First-principles data

crystal	symmetry	functional	remark	result
PdLa<sub>2</sub>O<sub>4</sub>	Cmce	r2SCAN shifted to the HSE06 gap	-	calculated absorption onset energy minus bandgap 0.65 eV; threshold energy for direct absorption of 10 per micrometer 2.05 eV; theoretical maximum power conversion efficiency of a 0.5 μm thick solar cell from direct absorption 15.2 %
BiSAt	P2<sub>1</sub>/m	r2SCAN shifted to the HSE06 gap+SOC	-	calculated absorption onset energy minus bandgap 0.32 eV; threshold energy for direct absorption of 10 per micrometer 1.19 eV; linear absorption coefficient (direct transitions, 589 nm) 22 per μm; theoretical maximum power conversion efficiency of a 0.5 μm thick solar cell from direct absorption 11.1 %
CsMgFe2Cl8	P-1	r2SCAN+U+rVV10 shifted to the HSE06 gap	-	calculated absorption onset energy minus bandgap 0.12 eV; threshold energy for direct absorption of 10 per micrometer 3.56 eV; linear absorption coefficient (direct transitions, 589 nm) 0.00 per μm; theoretical maximum power conversion efficiency of a 0.5 μm thick solar cell from direct absorption 11.7 %
C<sub>9</sub>H<sub>7</sub>I<sub>2</sub>Mo	P-1	r2SCAN+rVV10 shifted to the HSE06 gap	-	calculated absorption onset energy minus bandgap 0.38 eV; threshold energy for direct absorption of 10 per micrometer 3.70 eV; linear absorption coefficient (direct transitions, 589 nm) 0.00 per μm; theoretical maximum power conversion efficiency of a 0.5 μm thick solar cell from direct absorption 10.7 %
SnSr<sub>4</sub>Se<sub>5</sub>	I4	r2SCAN+rVV10 shifted to the HSE06 gap	-	calculated absorption onset energy minus bandgap 0.05 eV; threshold energy for direct absorption of 10 per micrometer 2.53 eV; linear absorption coefficient (direct transitions, 589 nm) 0.00 per μm; theoretical maximum power conversion efficiency of a 0.5 μm thick solar cell from direct absorption 11.7 %
Cu<sub>2</sub>Mn<sub>3</sub>CrP<sub>6</sub>O<sub>24</sub>	P1	r2SCAN+U shifted to the HSE06 gap	-	calculated absorption onset energy minus bandgap 0.06 eV; threshold energy for direct absorption of 10 per micrometer 2.40 eV; linear absorption coefficient (direct transitions, 589 nm) 0.00 per μm; theoretical maximum power conversion efficiency of a 0.5 μm thick solar cell from direct absorption 18.1 %
BaSiTe<sub>3</sub>	P-1	r2SCAN+rVV10 shifted to the HSE06 gap	-	calculated absorption onset energy minus bandgap 0.21 eV; threshold energy for direct absorption of 10 per micrometer 2.20 eV; linear absorption coefficient (direct transitions, 589 nm) 6.5 per μm; theoretical maximum power conversion efficiency of a 0.5 μm thick solar cell from direct absorption 25.2 %
Sc<sub>3</sub>O<sub>3</sub>Se	R-3	r2SCAN shifted to the HSE06 gap	-	calculated absorption onset energy minus bandgap 0.68 eV; threshold energy for direct absorption of 10 per micrometer 1.59 eV; linear absorption coefficient (direct transitions, 589 nm) 57 per μm; theoretical maximum power conversion efficiency of a 0.5 μm thick solar cell from direct absorption 12.4 %
ZrLa<sub>2</sub>Te<sub>5</sub>	Pnma	r2SCAN+rVV10 shifted to the HSE06 gap	-	calculated absorption onset energy minus bandgap 0.37 eV; threshold energy for direct absorption of 10 per micrometer 1.84 eV; linear absorption coefficient (direct transitions, 589 nm) 20 per μm; theoretical maximum power conversion efficiency of a 0.5 μm thick solar cell from direct absorption 21.4 %
UAuCsTe<sub>3</sub>	Cmcm	r2SCAN+rVV10 shifted to the HSE06 gap	-	calculated absorption onset energy minus bandgap 0.36 eV; linear absorption coefficient (direct transitions, 589 nm) 6.7 per μm; theoretical maximum power conversion efficiency of a 0.5 μm thick solar cell from direct absorption 22.0 %
NaBa3NbS6	R-3c	r2SCAN+rVV10 shifted to the HSE06 gap	-	calculated absorption onset energy minus bandgap 0.02 eV; threshold energy for direct absorption of 10 per micrometer 2.06 eV; linear absorption coefficient (direct transitions, 589 nm) 14 per μm; theoretical maximum power conversion efficiency of a 0.5 μm thick solar cell from direct absorption 25.9 %
Zn<sub>2</sub>GdNdAs<sub>2</sub>O<sub>2</sub>	P4mm	r2SCAN shifted to the HSE06 gap	4f levels left out	calculated absorption onset energy minus bandgap 0.90 eV; threshold energy for direct absorption of 10 per micrometer 3.06 eV; linear absorption coefficient (direct transitions, 589 nm) 0.21 per μm; theoretical maximum power conversion efficiency of a 0.5 μm thick solar cell from direct absorption 10.0 %
Sn<sub>4</sub>GeTe<sub>5</sub>	I4	r2SCAN+rVV10 shifted to the HSE06 gap	-	calculated absorption onset energy minus bandgap 0.04 eV; threshold energy for direct absorption of 10 per micrometer 0.84 eV; linear absorption coefficient (direct transitions, 589 nm) 130 per μm; theoretical maximum power conversion efficiency of a 0.5 μm thick solar cell from direct absorption 18.3 %
Ca<sub>4</sub>SbNSe	Cmcm	r2SCAN+rVV10 shifted to the HSE06 gap	-	calculated absorption onset energy minus bandgap 0.40 eV; threshold energy for direct absorption of 10 per micrometer 2.89 eV; linear absorption coefficient (direct transitions, 589 nm) 1.8 per μm; theoretical maximum power conversion efficiency of a 0.5 μm thick solar cell from direct absorption 16.9 %
AgErRaTe<sub>3</sub>	Cmcm	r2SCAN+rVV10 shifted to the HSE06 gap	4f levels left out	calculated absorption onset energy minus bandgap 0.71 eV; threshold energy for direct absorption of 10 per micrometer 3.03 eV; linear absorption coefficient (direct transitions, 589 nm) 1.0 per μm; theoretical maximum power conversion efficiency of a 0.5 μm thick solar cell from direct absorption 15.8 %
CrBa<sub>5</sub>N<sub>5</sub>	C2/m	r2SCAN+rVV10 shifted to the HSE06 gap	-	calculated absorption onset energy minus bandgap 0.16 eV; threshold energy for direct absorption of 10 per micrometer 0.63 eV; linear absorption coefficient (direct transitions, 589 nm) 10 per μm; theoretical maximum power conversion efficiency of a 0.5 μm thick solar cell from direct absorption 11.5 %